yttrium hexaboride (No. 221), under uniaxial strain of +3% in the [111] direction, other dimensions fixed
functional: PBEsol+SOC
computed band gap: 0.00 eV

NbMo intermetallic (No. 65)
functional: HSE06
computed band gap: 0.00 eV